Calculated properties

Compound, Symmetry, Method, Remark, Result
Hf6W2C7, "P-3m1, #164", r2SCAN, -, net moment 0.00 μB/formula unit
GdOH, "R-3m, #166", WC, other calculations of this phase find no net moment, total spin moment 7.00 μB per formula unit
InHf4N3, "R3m, #160", r2SCAN, -, net magnetic moment 0.00 μB per formula unit
Pd3Te4, "R-3m, #166", vdW-DF-cx, -, total spin moment per formula unit 0.00 μB
Cu2CoGa, "Fm-3m, #225", PBEsol, another spin order may be lower, total spin moment per formula unit 0.63 μB
Hf2TaO6Br, "Cmcm, #63", r²SCAN+rVV10, -, total magnetization per formula unit 0.00 μ_B
K3Mo10O30, "C2/m, #12", optB86b-vdW, -, total spin moment 0.00 μB/formula unit
Y4BS3, "Cmmm, #65", PBEsol, -, magnetic moment per formula unit 0.00 μB
K2TiS3, "C2/c, #15", r2SCAN, -, magnetic moment 0.00 μB per formula unit
BaPt2Si2, I4/mmm, r2SCAN, -, magnetic moment 0.00 μB/formula unit
AgVCl5, C2/c, HSE06, the magnetic order is undecided, total magnetization per formula unit 1.00 μ_B
Li2Ni3O6, "P-1, #2", r²SCAN+U, -, magnetic moment per formula unit 0.00 μB